First-principles data

[r²SCAN+U] Co0.5Mg0.5CrO4 (space group Cmcm), chemically disordered alloy: mean absolute spin magnetic moment within Co atomic spheres = 2.58 Bohr magnetons
[r2SCAN meta-GGA] GdAl0.625Ga0.375O3 (space group Pnma), chemically disordered alloy: mean absolute spin magnetic moment within Gd atomic spheres = 6.86 Bohr magnetons
[r2SCAN meta-GGA] CoSnZr (space group I4/mcm), chemically disordered alloy: mean absolute spin magnetic moment within Co atomic spheres = 0.95 Bohr magnetons, mean absolute spin magnetic moment within Zr atomic spheres = 0.06 Bohr magnetons
[r2SCAN meta-GGA] In0.25Gd1.75O3 (space group Ia-3), random alloy: mean absolute spin magnetic moment within Gd atomic spheres = 6.85 Bohr magnetons
[r²SCAN+U] Ca0.5Sr0.5V4O9 (space group P4/n), chemically disordered alloy: mean absolute spin magnetic moment within V atomic spheres = 0.70 Bohr magnetons
[r2SCAN meta-GGA] Co2Fe0.5Ta0.5Ga (space group Fm-3m), chemically disordered alloy: mean absolute spin magnetic moment within Co atomic spheres = 1.18 Bohr magnetons, mean absolute spin magnetic moment within Fe atomic spheres = 3.07 Bohr magnetons, mean absolute spin magnetic moment within Ta atomic spheres = 0.14 Bohr magnetons
[r²SCAN+U] CaV0.75Sn0.25O3 (space group Pnma), chemically disordered alloy: mean absolute spin magnetic moment within V atomic spheres = 0.77 Bohr magnetons
[r2SCAN meta-GGA] Gd2Si0.5Ge0.5O5 (space group P21/c), random alloy: mean absolute spin magnetic moment within Gd atomic spheres = 6.86 Bohr magnetons
[r²SCAN+U] CaV0.75Mn0.25O3 (space group Pnma), chemically disordered alloy: mean absolute spin magnetic moment within Mn atomic spheres = 3.01 Bohr magnetons, mean absolute spin magnetic moment within V atomic spheres = 0.56 Bohr magnetons
[r²SCAN+U] Lu0.25Y0.75NiO3 (space group Pnma), chemically disordered alloy: mean absolute spin magnetic moment within Ni atomic spheres = 1.15 Bohr magnetons, mean absolute spin magnetic moment within O atomic spheres = 0.06 Bohr magnetons
[r2SCAN meta-GGA] Mg0.625Cu0.375O (space group Fm-3m), chemically disordered alloy (remark: The cell didn't keep the structure that is given, since it was strained by 6%, so its values are those of a distorted form): mean absolute spin magnetic moment within Cu atomic spheres = 0.65 Bohr magnetons, mean absolute spin magnetic moment within O atomic spheres = 0.07 Bohr magnetons
[r²SCAN+U] Fe1.25Ga0.75O3 (space group R-3c), chemically disordered alloy: mean absolute spin magnetic moment within Fe atomic spheres = 3.91 Bohr magnetons, mean absolute spin magnetic moment within O atomic spheres = 0.08 Bohr magnetons
[r2SCAN meta-GGA] Gd0.625Sc0.375AlO3 (space group Pnma), chemically disordered alloy: mean absolute spin magnetic moment within Gd atomic spheres = 6.84 Bohr magnetons
[r²SCAN+U] Ni0.75Ge0.25O (space group Fm-3m), chemically disordered alloy (remark: The cell didn't keep the structure that is given, since its atoms moved up to 1.4 Å from their sites and it was strained by 12%, so its values are those of a distorted form): mean absolute spin magnetic moment within Ni atomic spheres = 1.63 Bohr magnetons